Calculated properties

[r2SCAN] Cd3Al7B12 (No. 187): volume of the conventional unit cell = 235.8 Å³, number of atoms in the cell = 22
[r2SCAN+rVV10] C26H20N2O4S4 (No. 2): unit cell volume = 580.7 Å³, number of atoms in the cell = 56
[r2SCAN+rVV10] La6Rh3Ir (No. 11): unit cell volume (Z = 2) = 556.2 Å³, volume per atom = 27.81 Å³
[r2SCAN] Cs3SrAs2O6 (P-3m1): unit cell volume = 268.8 Å³, number of formula units Z = 1